First-principles data

## Sr2Cu3Sn5 (Ibam)
r2SCAN meta-GGA results
energy above hull: 29 meV/atom
cohesive energy: 3.50 eV/atom
states at Fermi level: 0.36 per eV per atom
unenhanced Sommerfeld coefficient: 8.5 mJ/(mol K²)
density: 6.72 g/cm³
formation energy with spin-orbit coupling: -0.346 eV/atom